According to vdW-DF3-opt2, HgI₂ in Pa-3 has a cell volume (Z = 4) of 514.8 Å³ and a volume per atom of 42.90 Å³.
According to PBEsol, LiVPb2O6 in R3 has a cell volume (hexagonal axes, Z = 3) of 375.1 Å³.
At the PBEsol+SOC level, ordered Mg₀.₇₅Cd₀.₂₅S in P-4m2 shows a cell volume of 184.6 Å³ and a number of atoms in the cell of 8.
According to r2SCAN, RbCu2I3 in Cmcm has a cell volume (24 atoms) of 833.0 Å³.
According to r2SCAN, Sr₆SeTe₅ in C2/m has a cell volume of 878.6 Å³ and a number of formula units Z of 2.
According to HSE06+D3, CS₂ in Pnma has a cell volume of 356.9 Å³, a number of formula units Z of 4 and a volume per atom of 29.74 Å³.
According to PBE, CuNiF6 in R-3 has a cell volume (hexagonal axes) of 283.0 Å³ and a number of atoms in the cell of 24.
At the LDA level, Ca₃GeO₅ in P-43m shows a cell volume (Z = 1) of 124.3 Å³.
At the r2SCAN level, AlB2-type LuB₂ shows a cell volume (Z = 1) of 33.56 Å³.
At the r2SCAN level, Sn₄PbGeSi₂ in Cm shows a cell volume (Z = 2) of 479.2 Å³.
According to r2SCAN, ordered Sr₀.₅Ca₀.₅PdZn in P-3m1 has a cell volume of 134.2 Å³ and a number of atoms in the cell of 6.
According to PBEsol, Fe2GaC in P63/mmc (remark: not the ground state) has a cell volume of 82.30 Å³ and a number of formula units Z of 2.
According to PBEsol, BaPdInSn₂ in I4mm has a cell volume of 264.0 Å³ and a number of atoms in the cell of 10.
According to PBEsol, ZnInGaHfN₄ in Pm has a cell volume (Z = 1) of 106.8 Å³ and a volume per atom of 13.35 Å³.
At the PBE+D3(BJ) level, Sb₂Te₃ in Pnma shows a cell volume (20 atoms) of 633.1 Å³.
According to r²SCAN+SOC, Sc4Ir3 in R-3m has a cell volume (hexagonal axes, Z = 3) of 390.0 Å³ and a volume per atom of 18.57 Å³.
According to PBEsol, TaCrMo₂P₄ in Pmm2 has a cell volume of 111.7 Å³, a number of atoms in the cell of 8 and a volume per atom of 13.97 Å³.
At the BEEF-vdW level, Ni₈AgAu in P2/m shows a cell volume (Z = 1) of 127.5 Å³.
At the r²SCAN+rVV10 level, Ba₂GeS₄ in P2₁/m shows a cell volume (14 atoms) of 382.2 Å³ and a volume per atom of 27.30 Å³.
At the vdW-DF level, Ga₂AlP₂As in Cm shows a cell volume of 274.9 Å³ and a number of atoms in the cell of 12.
According to r2SCAN, YPdGe in Imm2 has a cell volume (Z = 12) of 700.2 Å³ and a volume per atom of 19.45 Å³.
At the r2SCAN level, Ca2Pd4GeSi in P-3m1 shows a cell volume of 154.3 Å³ and a number of atoms in the cell of 8.
According to r2SCAN, Tl₂GeSe₃ in P-1 has a cell volume of 366.4 Å³ and a number of formula units Z of 2.
According to PET-OMAD-S (machine-learned potential), Zn3S2Se in P3m1 has a cell volume (6 atoms) of 121.4 Å³.
According to r2SCAN, Ti4FeSi3 in I4/mcm has a cell volume of 458.9 Å³ and a number of formula units Z of 4.
At the r2SCAN level, La2AsTe in P4/mmm shows a cell volume of 127.8 Å³ and a number of formula units Z of 1.
At the PBE0 level, KIF₄ in I4/mcm shows a cell volume of 478.6 Å³ and a number of atoms in the cell of 24.
According to r²SCAN+D3(BJ)-ATM, LiInS2 in Pna21 has a cell volume of 360.2 Å³ and a number of formula units Z of 4.
At the r2SCAN level, Y₆N₅ in C2/m shows a cell volume (Z = 2) of 357.3 Å³.
According to HSE06, La₂LiCuZn₄ in Amm2 has a cell volume of 320.8 Å³ and a number of formula units Z of 2.
At the HSE06 level, Zr₃MoPt₂Si₃ in Amm2 shows a cell volume (Z = 2) of 294.3 Å³.
At the PBEsol level, InGa₃AlP₂As₃ in Cm shows a cell volume of 453.2 Å³ and a number of formula units Z of 2.